compound & functional & volume of the conventional unit cell (Z = 1) [Å³] & volume per atom [Å³] \\
\hline
AlB2-type zirconium diboride & r2SCAN & 30.85 & 10.28 \\